Simulation summary

With PBEsol, we obtain for lithium niobate-type ZnGeO3 a unit cell volume (hexagonal axes) of 286.8 Å³ and a number of atoms in the cell of 30.

With HSE06, we obtain for AgF (Pm-3m) a unit cell volume (2 atoms) of 27.42 Å³ and a volume per atom of 13.71 Å³.

With PET-OMat-S (machine-learned potential), we obtain for monoclinic AlGa4P3Sb2 (Cm, No. 8) a unit cell volume of 482.5 Å³ and a number of formula units Z of 2.

Calculations on monoclinic InBr2Cl (C2, No. 5) with r2SCAN+rVV10 yield a unit cell volume (Z = 4) of 471.8 Å³ and a volume per atom of 29.49 Å³.

Calculations on monoclinic In5Au3Ag2 (Pm, No. 6) with r2SCAN yield a unit cell volume of 216.8 Å³ and a number of formula units Z of 1.

Calculations on monoclinic Sc2CaSrO5 (P2_1/m, No. 11) with r2SCAN yield a unit cell volume of 927.4 Å³ and a number of formula units Z of 8.

With r2SCAN+rVV10, we obtain for tetragonal Co3S2Br2 (P-4m2, No. 115) a unit cell volume (7 atoms) of 151.3 Å³ and a volume per atom of 21.61 Å³.

With r2SCAN, we obtain for Pb2TiTaO6 (P4/mmm) a unit cell volume (Z = 1) of 128.7 Å³.

With r2SCAN, we obtain for orthorhombic TcSrAs2 (Imm2, No. 44) a unit cell volume (16 atoms) of 358.7 Å³.

Calculations on monoclinic Ti2Si2O7 (C2/m, No. 12) with r2SCAN (remark: doubtful: it relaxed to a cell whose proportions differ from the given one's by over 8%) yield a unit cell volume (22 atoms) of 241.8 Å³ and a volume per atom of 10.99 Å³.

Calculations on monoclinic Cs2TeSeS (Cm, No. 8) with r2SCAN+rVV10 yield a unit cell volume of 362.7 Å³ and a number of atoms in the cell of 10.

With HSE06, we obtain for tetragonal BeZnO2 (I-42d, No. 122) a unit cell volume of 143.8 Å³ and a number of atoms in the cell of 16.